Computed values

Formula	Space group	System	Theory	Remark	Result
orthorhombic Cd₈SSe₂Te₅	Pmm2	antimony substituting for tellurium (SbTe) (site 1 of 3), 1 in 10	hybrid DFT (HSE06)	-	calculated HOMO-LUMO gap 0.000 eV
TiN (100) (Fm3̄m)/AgAlSe₂ (101) (I4̄2d) interface	-	-	r2SCAN+rVV10	-	minimum interfacial distance 1.92 angstrom; interface dipole barrier -1.88 eV
Cu2ZnSi0.5Ge0.5Te4	I-42m	random alloy	hybrid DFT (HSE06)	-	calculated band gap in the presence of spin-orbit coupling 0.50 eV; calculated lowest direct bandgap 0.78 eV; calculated bandgap bowing coefficient b 0.24 eV
monoclinic Cu₂CdSiTeSe₃	Cm	-	DFT (r2SCAN)	-	calculated lowest direct bandgap 0.69 eV; calculated band gap in the presence of spin-orbit coupling 0.63 eV
orthorhombic Cr₅Fe₃	Cmmm	(010) facet, 5.9 Å film	EV93	doubtful	density of electronic states g(E) within roughly 0.2 eV on either side of the Fermi level 1.022 states/eV per atom; electron spin polarization in an energy window around E_F -22.65 %; maximum local spin moment 2.559 Bohr magnetons
C2/m CoGe(001) on Pa-3 CuS2(100)	-	-	r2SCAN+rVV10	-	minimum interfacial distance 2.13 angstrom
tetragonal SrPb₃Se₄	I4/mmm	-	hybrid DFT (HSE06)	-	calculated bandgap 1.10 eV
rock-salt CaS	Fm-3m	Cl on S's site, in the growth that favours it most	r2SCAN with HSE06 band edges	-	formation energy in the +1 charge state with the Fermi level at the valence band maximum -3.13 eV; formation energy in the 0 charge state with the Fermi level at the valence band maximum 0.24 eV
Fm-3m Ir2P(110) on Fm-3m Co2FeAl(110)	-	-	r2SCAN+rVV10	-	ideal work of separation 4.93 J/m2; minimum interfacial distance 2.36 angstrom; work function of the film minus that of the substrate 0.30 eV
cubic MnTiF₆	Fm3̄m	-1% uniaxial strain along [111]	DFT (PBEsol)	-	maximum local spin moment 4.301 Bohr magnetons; strain energy per atom 0.197 meV/atom; uniaxial tensile stress (negative in compression) -0.405 GPa
MgHf2Pd3	P-3m1	-	DFT (r2SCAN)	-	position of the reflectivity dip 430 nm; reflectance at the dip 31 %
C5H3N3O5	Pna21	-	r2SCAN+rVV10	-	avg. Bader vol. (C) 8.3 Å^3; avg. Bader vol. (H) 3.8 Å^3; avg. Bader vol. (O) 15.7 Å^3; avg. Bader vol. (N) 8.7 Å^3